1. monoclinic CrSc2Tl3Se6 [C2/m, monoclinic]: r2SCAN+rVV10 shifted to the HSE06 gap refractive index n (λ → ∞) 3.14, ε_inf 9.89, 589 nm refractive index 3.51, Δn(λ → ∞) 0.134, Δn at 589 nm 0.306, direct-transition absorption onset at α = 1 × 10⁴ cm⁻¹ 1.26 eV
2. rhombohedral MnZrB2O6 [R-3, rhombohedral]: r2SCAN+U shifted to the HSE06 gap refractive index n (λ → ∞) 1.86, ε_inf 3.45, 589 nm refractive index 1.89, Δn(λ → ∞) 0.062, Δn at 589 nm 0.063, Abbe number Vd 40